1. monoclinic CaLa2YSe4 (space group P2/m): r2SCAN+rVV10 absorption cross section per particle volume (C_abs/V) for a small sphere immersed in water, 400 to 700 nm 23 μm²/μm³, absorption cross section per particle volume (C_abs/V) for a small sphere immersed in water, 700 to 1350 nm 28 μm²/μm³
2. orthorhombic CaAu2Zn5 (space group Immm): r2SCAN absorption cross section per particle volume (C_abs/V) for a small sphere immersed in water, 400 to 700 nm 16 μm²/μm³, absorption cross section per particle volume (C_abs/V) for a small sphere immersed in water, 700 to 1350 nm 3.1 μm²/μm³
3. orthorhombic ScTi2Sn (space group Cmcm): r2SCAN absorption cross section per particle volume (C_abs/V) for a small sphere immersed in water, 400 to 700 nm 17 μm²/μm³, absorption cross section per particle volume (C_abs/V) for a small sphere immersed in water, 700 to 1350 nm 4.0 μm²/μm³
4. monoclinic Ba2PdCu (space group P2_1/m): r2SCAN absorption cross section per particle volume (C_abs/V) for a small sphere immersed in water, 400 to 700 nm 22 μm²/μm³, absorption cross section per particle volume (C_abs/V) for a small sphere immersed in water, 700 to 1350 nm 8.5 μm²/μm³
5. tetragonal Y2Pt4InSn3 (space group P-4m2): r2SCAN absorption cross section per particle volume (C_abs/V) for a small sphere immersed in water, 400 to 700 nm 21 μm²/μm³, absorption cross section per particle volume (C_abs/V) for a small sphere immersed in water, 700 to 1350 nm 7.6 μm²/μm³
6. tetragonal Y2Ni4AuAs3 (space group P-4m2): r2SCAN absorption cross section per particle volume (C_abs/V) for a small sphere immersed in water, 400 to 700 nm 19 μm²/μm³, absorption cross section per particle volume (C_abs/V) for a small sphere immersed in water, 700 to 1350 nm 6.9 μm²/μm³
7. orthorhombic La3Rh2Al9 (space group Immm): r2SCAN absorption cross section per particle volume (C_abs/V) for a small sphere immersed in water, 400 to 700 nm 14 μm²/μm³, absorption cross section per particle volume (C_abs/V) for a small sphere immersed in water, 700 to 1350 nm 4.2 μm²/μm³
8. tetragonal La2Rh4InGe3 (space group P-4m2): r2SCAN absorption cross section per particle volume (C_abs/V) for a small sphere immersed in water, 400 to 700 nm 18 μm²/μm³, absorption cross section per particle volume (C_abs/V) for a small sphere immersed in water, 700 to 1350 nm 6.3 μm²/μm³
9. ScCo4Zn (space group F-43m): r2SCAN absorption cross section per particle volume (C_abs/V) for a small sphere immersed in water, 400 to 700 nm 17 μm²/μm³, absorption cross section per particle volume (C_abs/V) for a small sphere immersed in water, 700 to 1350 nm 4.0 μm²/μm³
10. orthorhombic SrCa4Mg2 (space group Cmmm): r2SCAN absorption cross section per particle volume (C_abs/V) for a small sphere immersed in water, 400 to 700 nm 65 μm²/μm³, absorption cross section per particle volume (C_abs/V) for a small sphere immersed in water, 700 to 1350 nm 4.3 μm²/μm³
11. hexagonal OsB2 (space group P6_3/mmc): r2SCAN absorption cross section per particle volume (C_abs/V) for a small sphere immersed in water, 400 to 700 nm 11 μm²/μm³, absorption cross section per particle volume (C_abs/V) for a small sphere immersed in water, 700 to 1350 nm 6.3 μm²/μm³
12. trigonal Ti3NbIn2N2 (space group P3m1): r2SCAN absorption cross section per particle volume (C_abs/V) for a small sphere immersed in water, 400 to 700 nm 14 μm²/μm³, absorption cross section per particle volume (C_abs/V) for a small sphere immersed in water, 700 to 1350 nm 5.2 μm²/μm³
13. cubic MoN (space group Pm-3m): r2SCAN absorption cross section per particle volume (C_abs/V) for a small sphere immersed in water, 400 to 700 nm 11 μm²/μm³, absorption cross section per particle volume (C_abs/V) for a small sphere immersed in water, 700 to 1350 nm 4.3 μm²/μm³
14. tetragonal PuCoBC (space group P4/nmm): r2SCAN absorption cross section per particle volume (C_abs/V) for a small sphere immersed in water, 400 to 700 nm 16 μm²/μm³, absorption cross section per particle volume (C_abs/V) for a small sphere immersed in water, 700 to 1350 nm 4.6 μm²/μm³
15. CaCu3Si2 (space group C2/m): r2SCAN absorption cross section per particle volume (C_abs/V) for a small sphere immersed in water, 400 to 700 nm 25 μm²/μm³, absorption cross section per particle volume (C_abs/V) for a small sphere immersed in water, 700 to 1350 nm 5.3 μm²/μm³
16. orthorhombic Nd2NiB10 (space group Pbam): r2SCAN absorption cross section per particle volume (C_abs/V) for a small sphere immersed in water, 400 to 700 nm 16 μm²/μm³, absorption cross section per particle volume (C_abs/V) for a small sphere immersed in water, 700 to 1350 nm 8.4 μm²/μm³